RbCrMo2O8 in P-3 / r²SCAN+U / density-of-states mass of conduction electrons: 2.7 m_e / effective density of states for electrons at T = 300 K: 1.1e+20 cm^-3 / gap to the next-higher conduction band in the same spin channel: 0.00 eV / energy offset to the CBM of the other spin channel: 0.07 eV / hole effective mass: 4.7 m_e / valence band DOS mass: 7.0 m_e
Ruddlesden-Popper Sr2ZrO4 in I4/mmm / r2SCAN meta-GGA / E(VB) − E(VB−1): 0.27 eV
SrNi5P2 in Immm / r2SCAN meta-GGA / interband ε_2 at 0.5 eV: 81 / interband ε_2 at 0.75 eV: 42 / interband ε_2 at 1 eV: 24 / interband ε_2 at 1.25 eV: 20 / interband ε_2 at 1.5 eV: 19 / interband ε_2 at 2 eV: 14
V3Pb in Pm-3n, on the lattice of V3Pt / rVV10 / density of states N(E) averaged over approximately E_F ± 0.2 eV: 1.362 states/eV per atom
crystalline WN on HfO2, interfacial oxygen 2 nm⁻² / r2SCAN meta-GGA (remark: a learned potential made the glass) / separated-electrode WF: 5.023 eV / unrelaxed W_sep: 3.545 J m⁻²
RaGdAgTe3 in Cmcm / HSE06 hybrid DFT / calculated direct band gap: 1.72 eV / calculated band-gap energy (incl. SOC): 1.16 eV
C13H14N2O2 in P-1 / r²SCAN+rVV10 / electron occupation of the 2p subshell per carbon atom: 2.8 / centroid of the occupied C 2p PDOS (E_VBM = 0): -4.40 eV / electron occupation of the 1s subshell per hydrogen atom: 0.7 / centroid of the occupied H 1s PDOS (E_VBM = 0): -5.18 eV / electron occupation of the 2p subshell per oxygen atom: 4.5 / centroid of the occupied O 2p PDOS (E_VBM = 0): -3.64 eV
GaAl2P2Sb in I-4m2, at 3 GPa / r2SCAN meta-GGA / cell volume per atom: 22.3 Å^3/atom
ZrFeCo4 in F-43m, -3.6% biaxial strain in the (001) plane, other dimensions held / DFT-LDA / strain energy E_s: 54.40 meV/atom / mean biaxial stress (tension positive): -22.10 GPa
CrB-type strontium monogermanide in Cmcm / r²SCAN + SOC (remark: The undoped crystal's own electrons and holes change the coefficient by 10 μV/K or more up to 10²¹ per cm³ at 300 K, up to 10²¹ at 600 K and up to 10²¹ at 900 K, and the second set's often at heavier doping and lower temperature too. Those values, of which some even have their sign reversed, hang on the overlap, and on giving electrons and holes the same relaxation time. r2SCAN can close a real gap) / thermoelectric power of the undoped crystal at 300 K with density-of-states scattering: 8 uV/K / thermoelectric power of the undoped crystal at 600 K with density-of-states scattering: 15 uV/K / thermoelectric power of the undoped crystal at 900 K with density-of-states scattering: 19 uV/K
Hf3Co2In3 in P-62m / r²SCAN + SOC / orbital moment per Co atom (M ∥ c): 0.060 μB / Co orbital moment for magnetization along the a axis: 0.075 μB
HgZnTe2 in P-4m2, -1.5% biaxial strain in the (001) plane / r2SCAN meta-GGA / strain energy E_s: 2.542 meV/atom / mean biaxial stress (tension positive): -0.854 GPa